Calculated properties

monoclinic CrLiRbTe3 (P21/m, No. 11) was studied in r²SCAN+rVV10, where its saturation magnetization equals 0.18 T and its Fermi-level spin polarization equals 35 %.

Electrons in hexagonal Al5C3N (P63/mmc, No. 194) was studied in HSE06 + SOC, where its Seebeck coefficient α for a doping density of 1e+21/cm³ at 900 K equals -75 uV/K.

BaAgCoF6 (P1) was studied in r²SCAN+U, where its n(Ag 4d) per atom summed over filled states equals 10, its VBM-referenced center of mass of the occupied Ag 4d partial DOS equals -0.36 eV, its n(Ba 5p) per atom summed over filled states equals 6.0, its VBM-referenced center of mass of the occupied Ba 5p partial DOS equals -9.79 eV, its n(Co 3d) per atom summed over filled states equals 6.6 and its VBM-referenced center of mass of the occupied Co 3d partial DOS equals -5.11 eV.

monoclinic HfMn2F8 (C2/m, No. 12) was studied in r²SCAN+U, where its C46 equals 0.5 GPa.